DFT results

r2SCAN+rVV10 with HSE06 band edges gives a nickel-for-palladium substitution in PdGeSeS2 (C2/m, #12) a zero phonon line (electron capture at charge +1) of 1.89 eV, a relaxation energy (electron capture at charge +1) of 0.18 eV, a mean phonon energy (electron capture at charge +1) of 19 meV, a lower bound on the Huang Rhys factor (electron capture at charge +1) of 9.3, a classical barrier to nonradiative capture (electron capture at charge +1) of 4.05 eV and an emission peak if radiative (electron capture at charge +1) of 1.71 eV.
r2SCAN with HSE06 band edges gives a fluorine-for-oxygen substitution in normal spinel magnesium orthotitanate a zero phonon line (hole capture at charge 0) of 4.52 eV, a relaxation energy (hole capture at charge 0) of 1.48 eV, a mean phonon energy (hole capture at charge 0) of 54 meV, a lower bound on the Huang Rhys factor (hole capture at charge 0) of 27.2, a classical barrier to nonradiative capture (hole capture at charge 0) of 1.56 eV and an emission peak if radiative (hole capture at charge 0) of 3.04 eV.
r2SCAN with HSE06 band edges gives an oxygen vacancy in KZn2(BO3)Cl2 (R32, #155) (remark: further charges may be stable) a zero phonon line (electron capture at charge +2) of 3.00 eV, a relaxation energy (electron capture at charge +2) of 1.76 eV, a mean phonon energy (electron capture at charge +2) of 27 meV, a lower bound on the Huang Rhys factor (electron capture at charge +2) of 65.9, a classical barrier to nonradiative capture (electron capture at charge +2) of 0.22 eV and an emission peak if radiative (electron capture at charge +2) of 1.24 eV.
r2SCAN with HSE06 band edges gives Mg on Sc's site in Sc2SeS2 (Immm) (remark: further charges may be stable) a zero phonon line (electron capture at charge 0) of 1.93 eV, a relaxation energy (electron capture at charge 0) of 0.45 eV, a mean phonon energy (electron capture at charge 0) of 31 meV, a lower bound on the Huang Rhys factor (electron capture at charge 0) of 14.7, a classical barrier to nonradiative capture (electron capture at charge 0) of 1.21 eV and an emission peak if radiative (electron capture at charge 0) of 1.48 eV.
r2SCAN with HSE06 band edges gives an oxygen vacancy in indium molybdenum oxide (In2MoO6) (P42/mnm, #136) (site 4f at 0.28 0.28 0) (remark: further charges may be stable) a zero phonon line (hole capture at charge +1) of 2.00 eV, a relaxation energy (hole capture at charge +1) of 0.66 eV, a mean phonon energy (hole capture at charge +1) of 79 meV, a lower bound on the Huang Rhys factor (hole capture at charge +1) of 8.3, a classical barrier to nonradiative capture (hole capture at charge +1) of 0.69 eV and an emission peak if radiative (hole capture at charge +1) of 1.35 eV.
DD-RSH-CAM gives interstitial O in β-Ga2O3 (C2/m) a zero phonon line (electron capture at charge +1) of 3.40 eV, a relaxation energy (electron capture at charge +1) of 2.17 eV, a mean phonon energy (electron capture at charge +1) of 71 meV, a lower bound on the Huang Rhys factor (electron capture at charge +1) of 30.5, a classical barrier to nonradiative capture (electron capture at charge +1) of 0.17 eV and an emission peak if radiative (electron capture at charge +1) of 1.23 eV.
r2SCAN with HSE06 band edges predicts that interstitial yttrium in tetragonal yttrium niobate (remark: further charges may be stable) has a zero phonon line (hole capture at charge +2) of 3.37 eV, a relaxation energy (hole capture at charge +2) of 0.98 eV, a mean phonon energy (hole capture at charge +2) of 66 meV, a lower bound on the Huang Rhys factor (hole capture at charge +2) of 14.8, a classical barrier to nonradiative capture (hole capture at charge +2) of 1.46 eV and an emission peak if radiative (hole capture at charge +2) of 2.39 eV.
r2SCAN with HSE06 band edges gives a titanium vacancy in strontium magnesium titanium nitride (SrMg3TiN4) (I41/a, #88) a zero phonon line (hole capture at charge -2) of 1.82 eV, a relaxation energy (hole capture at charge -2) of 0.58 eV, a mean phonon energy (hole capture at charge -2) of 49 meV, a lower bound on the Huang Rhys factor (hole capture at charge -2) of 11.8, a classical barrier to nonradiative capture (hole capture at charge -2) of 0.65 eV and an emission peak if radiative (hole capture at charge -2) of 1.23 eV.
r2SCAN with HSE06 band edges predicts that a nitrogen-for-oxygen substitution in aluminum tantalate (C2/m, #12) (site 4i at 0.36 0 0.3) (remark: further charges may be stable) has a zero phonon line (electron capture at charge 0) of 3.33 eV, a relaxation energy (electron capture at charge 0) of 1.21 eV, a mean phonon energy (electron capture at charge 0) of 64 meV, a lower bound on the Huang Rhys factor (electron capture at charge 0) of 18.8 and an emission peak if radiative (electron capture at charge 0) of 2.12 eV.
r2SCAN with HSE06 band edges gives interstitial oxygen in cadmium zinc oxide (CdZnO2) (Pna21, #33) a zero phonon line (electron capture at charge +1) of 0.84 eV, a mean phonon energy (electron capture at charge +1) of 91 meV and a classical barrier to nonradiative capture (electron capture at charge +1) of 0.00 eV.
r2SCAN with HSE06 band edges gives a fluorine-for-sulfur substitution in arsenopyrite-type FeSbS (remark: further charges may be stable) a zero phonon line (electron capture at charge +1) of 0.88 eV, a relaxation energy (electron capture at charge +1) of 0.17 eV, a mean phonon energy (electron capture at charge +1) of 34 meV, a lower bound on the Huang Rhys factor (electron capture at charge +1) of 4.9, a classical barrier to nonradiative capture (electron capture at charge +1) of 0.76 eV and an emission peak if radiative (electron capture at charge +1) of 0.72 eV.
r2SCAN with HSE06 band edges predicts that an oxygen vacancy in LiNbO3-type magnesium titanate (R3c, #161) (remark: further charges may be stable) has a zero phonon line (hole capture at charge +1) of 3.64 eV, a relaxation energy (hole capture at charge +1) of 0.98 eV, a mean phonon energy (hole capture at charge +1) of 64 meV, a lower bound on the Huang Rhys factor (hole capture at charge +1) of 15.3, a classical barrier to nonradiative capture (hole capture at charge +1) of 1.79 eV and an emission peak if radiative (hole capture at charge +1) of 2.66 eV.
r2SCAN with HSE06 band edges gives Cu on Ti's site in Pb2ZrTiO6 (R3m) a zero phonon line (electron capture at charge -1) of 2.40 eV, a relaxation energy (electron capture at charge -1) of 0.88 eV, a mean phonon energy (electron capture at charge -1) of 64 meV, a classical barrier to nonradiative capture (electron capture at charge -1) of 0.66 eV, an emission peak if radiative (electron capture at charge -1) of 1.52 eV and an emission width at 300 K (electron capture at charge -1) of 0.61 eV.
r2SCAN with HSE06 band edges predicts that interstitial oxygen in yttrium scandium oxide (YSc3O6) (P21/m, #11) (remark: further charges may be stable) has a zero phonon line (electron capture at charge -1) of 2.40 eV, a relaxation energy (electron capture at charge -1) of 1.45 eV, a mean phonon energy (electron capture at charge -1) of 63 meV, a lower bound on the Huang Rhys factor (electron capture at charge -1) of 23.2, a classical barrier to nonradiative capture (electron capture at charge -1) of 0.15 eV and an emission peak if radiative (electron capture at charge -1) of 0.94 eV.
r2SCAN with HSE06 band edges predicts that a carbon-for-oxygen substitution in Cd2(SO4)(OH)2 (C2/c, #15) (site 8f at 0.11 0.42 0.41) has a zero phonon line (electron capture at charge +2) of 2.34 eV and a classical barrier to nonradiative capture (electron capture at charge +2) of 0.04 eV.
r2SCAN with HSE06 band edges gives a carbon-for-oxygen substitution in Zr3O3N2 (Cm, #8) (site 2a at 0.55 0 0.01) (remark: further charges may be stable) a zero phonon line (electron capture at charge +2) of 1.98 eV, a relaxation energy (electron capture at charge +2) of 0.83 eV, a mean phonon energy (electron capture at charge +2) of 89 meV, a classical barrier to nonradiative capture (electron capture at charge +2) of 0.39 eV, an emission peak if radiative (electron capture at charge +2) of 1.15 eV and an emission width at 300 K (electron capture at charge +2) of 0.66 eV.